Formula; Space group; System; Functional; Remark; Result
Nb₂Mn₃Fe; C2; -; r2SCAN; -; ΔHf -0.01 eV atom⁻¹
CsAg₂HfF₈; C2/m; -; r2SCAN; -; "E_above_hull 89 meV atom⁻¹; energy of cohesion 4.35 eV atom⁻¹; mass per unit volume 4.99 g/cm³; formation energy E_f calculated with spin–orbit coupling (SOC) -2.694 eV atom⁻¹"
ZrSSe/MoSSe vdW heterojunction; -; -; r²SCAN+rVV10 with HSE06 band edges; -; barrier height for electrons going from MoSSe to ZrSSe -1.25 eV
Rh₃PbH; Pm-3m; -; r2SCAN; -; D(EF) with spin-orbit interaction 0.53 per eV per atom
rhombohedral NaNbO₃; R3c; calculated at 300 K; r2SCAN; -; "κph 3.8 W m⁻¹ K⁻¹; lattice thermal conductivity without isotope scattering 3.8 W m⁻¹ K⁻¹; phonon thermal conductivity for a grain size of 100 nm 3.3 W m⁻¹ K⁻¹; thermal diffusivity due to phonons 1.4 mm²/s; ρc_v 2.73 MJ/(m³ K); anharmonic phonon line width in % of frequency (heat-capacity-weighted average) 3.2"
Ba₂ZnH₆; Fm-3m; -; r²SCAN + spin-orbit coupling; -; r2SCAN band gap with spin-orbit coupling 2.18 eV
zinc-blende BN(110)/MgTi₂O₅(001) heterojunction; -; -; r²SCAN+rVV10 with HSE06 band edges; -; "barrier height for holes going from BN to MgTi₂O₅ 2.11 eV; barrier height for electrons going from MgTi₂O₅ to BN 3.45 eV"
Mg₃InSc₄Ni₂; Amm2; -; r2SCAN; -; "mass per unit volume 4.061 g/cm³; average nearest-neighbor distance 2.812 Å; lattice constant a 4.528 Å; b-axis lattice constant 4.540 Å; c 19.29 Å; mean Mg–neighbor distance (12 nearest neighbors) 3.170 Å"
ordered Cd₀.₅Hg₀.₅Se; P4/nmm; 4/4 SL; TM; -; density of states within about 0.4 eV of the Fermi energy 0.390 states/eV per atom
Al3RhS6; R-3; -; r2SCAN; -; "Fröhlich α (electrons) 0.623; electron polaron binding energy 29 meV; effective mass of the electron polaron 0.84 m₀; Fröhlich α (holes) 1.10; hole polaron binding energy 52 meV; effective longitudinal optical phonon frequency 46 meV"
Ag2CO3; P-6; -; r2SCAN; -; "lattice constant a 9.119 Å; c 3.233 Å"
L21 AuAgZn₂; -; -; PBEsol; -; "electron-phonon coupling constant λ 0.429; average distance an electron travels between collisions at 300 K 13.80 nm"
BiSc(BO₃)₂; R-3; fluorine dopant on an oxygen site, at the chemical potential limit most favorable to the defect; r²SCAN with HSE06 band edges; further charges may be stable; ΔHf (EF = E_VBM + Eg/2) 1.26 eV
Cr₂(SO₄)₃; R-3; -; HSE06; -; Cr spin magnetic moment ms 2.44 μ_B
Sc₂HfN₃; Immm; -; r2SCAN; -; cell volume per atom 11.4 Å^3/atom
HfVMo; Imma; -; r2SCAN; -; "ħω_p (intraband, unscreened) 4.15 eV; lowest bare plasma energy over all polarisations 3.53 eV; solar absorptance αs (opaque) 36 %; daylight transmission at 10 nm thickness 12 %; mean ε2 over 800–2500 nm (interband only, no Drude term) 48"